Computed values

1. LiPdCu (space group Imma): DFT-PBEsol unit cell volume 175.0 Å³, number of formula units Z 4, volume per atom 14.59 Å³
2. Ba2RuHgN (space group P4/mmm): MACE-MPA-0 (machine-learned potential) unit cell volume (Z = 1) 140.9 Å³
3. V4W5O25 (space group I-4): r2SCAN+U unit cell volume (Z = 2) 847.3 Å³, volume per atom 12.46 Å³
4. MgTi2Ir3 (space group P4/mmm): HISS unit cell volume (6 atoms) 88.68 Å³, volume per atom 14.78 Å³
5. Ba4SrO5 (space group I4/m): DFT-r2SCAN unit cell volume 409.2 Å³, number of formula units Z 2
6. MoNi6Al (space group P4/mmm): PET-OMat-S (machine-learned potential) unit cell volume 92.40 Å³, number of atoms in the cell 8, volume per atom 11.55 Å³
7. Zn2Ga3Al3 (space group C2/m): MACE-MPA-0 (machine-learned potential) unit cell volume 269.4 Å³, number of atoms in the cell 16
8. Al2Cd (space group I4/mmm): rev-vdW-DF2 unit cell volume (Z = 2) 114.5 Å³
9. TiAu2 (space group I4/mmm): PBE+D3 unit cell volume (Z = 2) 99.18 Å³
10. KFeO2 (space group R3): DFT-HSE06 unit cell volume (hexagonal axes, 36 atoms) 666.4 Å³
11. Cu4Au3 (space group Immm): DFT-r2SCAN unit cell volume (14 atoms) 197.7 Å³, volume per atom 14.12 Å³
12. BaPbSn2O6 (space group P4/mmm): DFT-PBEsol unit cell volume (10 atoms) 137.9 Å³
13. Y5AgSeS3 (space group Cm): DFT-PBEsol unit cell volume 433.9 Å³, number of atoms in the cell 20
14. Cs2PdAt6 (space group Fm-3m): r2SCAN+rVV10 unit cell volume (Z = 4) 1522 Å³, volume per atom 42.27 Å³
15. FeSn5 (space group I4/mcm): PET-OMat-S (machine-learned potential) unit cell volume (Z = 4) 589.0 Å³
16. Ti4AlBi2 (space group I4/mcm): DFT-r2SCAN unit cell volume (28 atoms) 571.2 Å³
17. Sr2Ru4GaGeAs2 (space group Amm2): DFT-r2SCAN unit cell volume 385.5 Å³, number of atoms in the cell 20, volume per atom 19.27 Å³
18. BaCuScSe3 (space group Cmcm): DFT-PBE unit cell volume 585.8 Å³, number of formula units Z 4
19. MoCo2Al (space group Fm-3m): SevenNet-l3i5 (machine-learned potential) unit cell volume (16 atoms) 203.6 Å³
20. CaGa2SiP2N2 (space group Fmm2): DFT-r2SCAN unit cell volume 514.7 Å³, number of formula units Z 4, volume per atom 16.09 Å³
21. W5Te8 (space group C2/m): AM05 unit cell volume 608.9 Å³, number of atoms in the cell 26
22. Ga2B2As3Sb (space group R3m): vdW-DF2 unit cell volume (hexagonal axes, Z = 3) 515.6 Å³, volume per atom 21.48 Å³
23. Sr3Mo2O7 (space group Immm): r2SCAN+U unit cell volume 329.3 Å³, number of atoms in the cell 24
24. NaH (space group Fm-3m): DFT-r2SCAN unit cell volume (Z = 4) 110.2 Å³, volume per atom 13.78 Å³
25. Sr5CaTe6 (space group C2/m): r2SCAN+rVV10 unit cell volume (24 atoms) 868.3 Å³
26. CsCrSe2 (space group R-3m): DFT-r2SCAN unit cell volume (hexagonal axes, 12 atoms) 317.4 Å³, volume per atom 26.45 Å³
27. Sn4SSe3 (space group C2/m): DFT-PBEsol unit cell volume (16 atoms) 410.8 Å³
28. MgZn5O6 (space group P-3m1): mBEEF (remark: doubtful: the cell isn't fully relaxed) unit cell volume (Z = 1) 118.1 Å³
29. R8 Ge: DFT-r2SCAN unit cell volume (hexagonal axes) 501.6 Å³, number of atoms in the cell 24
30. Zn6Te5S (space group P31m): DFT (LDA) unit cell volume (12 atoms) 313.9 Å³, volume per atom 26.16 Å³
31. KCu4S4 (space group I4/mmm): DFT-r2SCAN unit cell volume (Z = 2) 334.6 Å³, volume per atom 18.59 Å³
32. anti-K2NiF4-type Ca4Sb2O: r2SCAN+rVV10 unit cell volume 353.2 Å³, number of formula units Z 2